Computed values

B<sub>3</sub>Co<sub>7</sub> (P6<sub>3</sub>mc); r2SCAN; cell volume V: 179.8 Å³; number of atoms in the cell: 20
Ag<sub>3</sub>TaTe<sub>4</sub> (P-43m); r2SCAN+rVV10; cell volume V: 256.4 Å³; number of formula units Z: 1
KPt5 (P6/mmm); r2SCAN; cell volume V (Z = 1): 111.6 Å³; volume per atom: 18.60 Å³
Zr2TeS (Pmc21); PBEsol; cell volume V: 172.8 Å³; number of formula units Z: 2; volume per atom: 21.60 Å³